Calculated properties

With HSE06, with r²SCAN's spin-orbit correction, we obtain for K2Cu2ThS4 (C2/m) a calculated energy gap of the photodiode's absorbing layer of 2.08 eV.